Q: What does N12-SX give for AgBiSn in I4mm?
A: The electronic density of states near the Fermi level (within about 0.2 eV) is 0.330 states/eV per atom.